Calculated properties

Calculations on Ga3Hf2Zn3 (#47) with r²SCAN yield a C44 of 80.5 GPa, a C55 of 81.8 GPa and a C66 of 85.4 GPa. Calculations on AsGaOSr (#186) (calculated at 300 K) with r²SCAN yield an upper cut-off frequency enclosing 50% of the integrated spectral thermal conductivity κ(ω) of 71 cm-1 and an upper cut-off frequency enclosing 90% of the integrated spectral thermal conductivity κ(ω) of 139 cm-1.